Formula	Symmetry	System	Functional	Remark	Magnetic moment [μB per atom]
Tl2InTiCl6	R-3	-	GGA-PBEsol	-	0.10
Fe2 Mn1 Ni1	I4/mmm	biaxially strained by +2% in the (001) plane, cell otherwise fixed	r2SCAN-L	-	2.18
La1 N2 O4 Sr1 Ta1 Zr1	Pc	-	HSE	-	0.00
Ni1 Pd2 Pt5	I4/mmm	-	r²SCAN	-	0.28
ordered Hf₀.₅Zr₀.₁₂₅Ti₀.₃₇₅	Pmm2	-	r²SCAN	-	0.08
Mn2FeNi2CoAl2	P-4m2	on the lattice of Mn2FeIr2CoAl2	GGA-PBEsol	-	1.12
Ca4 Ce1 N8 Np3	R3̄m	-	r²SCAN	-	0.56
Au1 Co2 S4	Fd3̄m	-	r²SCAN	-	0.00
Ac2 O4 Zn1	P4₂/ncm	-	r²SCAN	-	0.00
Nb3 Ti5	P4/mmm	-	GGA-PBEsol	-	0.00
Cu6 Pd12 Sb1	R3̄	-	r2SCAN+rVV10	-	0.00
D022 NbAl₃	I4/mmm	-	r2SCAN+rVV10	-	0.00
As3 Mn2	C2/m	-	r²SCAN	-	1.24
Co1 Ga4 Mn3	P4/mmm	biaxial ε∥ = +2%, (110) plane	BEEF-vdW	-	0.92
Co1 Cu1 Ni1	P4mm	-	HISS	-	0.89
Mn1 Nb1 Zr1	I4mm	-	r²SCAN	-	0.81
Se2 Te2 V1 W1	P6̄m2	-	r2SCAN+rVV10	-	0.17
Cu1 In1 S2	P1	-	PBE0	-	0.00
Ca1 Ce1 Cl6 Na1	P3̄1c	-	r2SCAN+U	-	0.11
Cs2 F7 Np2 O4 P1	P2₁/c	-	r2SCAN+U	-	0.38
Ba1 Cu1 F6 Fe1	P2₁/c	-	r2SCAN+U	the magnetic order is undecided	0.56
B1 Ba1 K1 O8 P2	Cc	-	r²SCAN	-	0.00
Np1 Te3	Cmcm	-	r2SCAN+rVV10	-	0.00
Ni4 Pt1 Zr1	F4̄3m	-	r²SCAN	-	0.22
S3 Sb1 Sc1	P2₁/m	-	r2SCAN+rVV10	-	0.00
FrCrMo2O8	P-3m1	-	r2SCAN+U	-	0.00
Co1 Ge3 La1	Cmmm	-	r²SCAN	-	0.12
Al6 Hf1 Li1	P4/mmm	-	r²SCAN	-	0.00
Fe1 La1 P2	P4/nmm	-	r²SCAN	-	0.00
Cl6 K1 Nb1	F4̄3m	-	r2SCAN+rVV10	-	0.00
Nb1 Ru6 V5	Cmmm	-	r²SCAN	-	0.41
F19 Fe10 O1	P1	-	r2SCAN+U	-	0.00